Task: estimate the r2SCAN+rVV10 result for Hg$_2$InF$_8$ in C2/m, no. 12.
Answer: 300 K effective density of valence-band states N$_V$ 1.3e+20 cm⁻³, splitting between the top valence band and the next same-spin band 0.54 eV and splitting between the highest spin-up and highest spin-down valence states 0.23 eV

Q: What does r2SCAN+rVV10 give for CaHCl2 in C2/m?
A: The average electron effective mass is 1.30 m_e.

Task: estimate the r2SCAN meta-GGA result for Be$_2$VN$_3$ in Cmc2$_1$, no. 36.
Answer: computed E$_{gap}$ 2.05 eV

Task: estimate the r2SCAN meta-GGA result for Ca$_2$AlRhO$_5$ in Cmc2$_1$, no. 36 (remark: signs depend on the cell's orientation).
Answer: ionic contribution to the electro-optic coefficient r$_{33}$ 1.78 pm/V, ionic contribution to the electro-optic coefficient r$_{42}$ -0.11 pm/V, ionic contribution to the electro-optic coefficient r$_{13}$ 0.24 pm/V, ionic contribution to the electro-optic coefficient r$_{51}$ -0.11 pm/V and ionic contribution to the electro-optic coefficient r$_{23}$ 0.40 pm/V

Q: What does HSE06 + spin-orbit coupling give for TeS in P1, no. 1?
A: The largest principal value of the undoped σ/τ tensor at 600 K is 2.1e-05 ×10¹⁸ per Ω m s, the largest principal value of the undoped σ/τ tensor at 900 K is 0.0030 ×10¹⁸ per Ω m s, the electrical conductivity divided by relaxation time (undoped, second-best conducting axis, 600 K) is 1.1e-05 ×10¹⁸ per Ω m s, the electrical conductivity divided by relaxation time (undoped, second-best conducting axis, 900 K) is 0.0020 ×10¹⁸ per Ω m s, the undoped electrical conductivity normalised by relaxation time τ (third principal axis, 600 K) is 7.8e-06 ×10¹⁸ per Ω m s and the undoped electrical conductivity normalised by relaxation time τ (third principal axis, 900 K) is 0.0013 ×10¹⁸ per Ω m s.

Task: estimate the r2SCAN with HSE06 band edges result for N on O's site in K3NaTh2O6 in C2/c (site 8f at 0.15 0.27 0.65).
Answer: ZPL (e⁻ capture at q = 0) 2.71 eV, reorganization energy for electron capture by the q = 0 defect 0.90 eV, mean energy of the phonons coupled to electron capture by a center of charge 0 50 meV, Huang–Rhys factor (lower bound) for electron capture in the 0 charge state 18.1, classical electron capture barrier ΔE$_b$ (initial charge 0) 0.91 eV and peak photon energy emitted if electron capture by the 0 charge state is radiative 1.81 eV

Q: What does r2SCAN meta-GGA give for AuBiTe in C2/c?
A: The volume per atom is 29.5 A^3/atom.

Q: What does r2SCAN meta-GGA give for Sc$_6$GaSb$_2$ in P$\bar{6}$2m, no. 189?
A: The position of the reflectivity dip is 480 nm and the reflectivity at the dip is 36 %.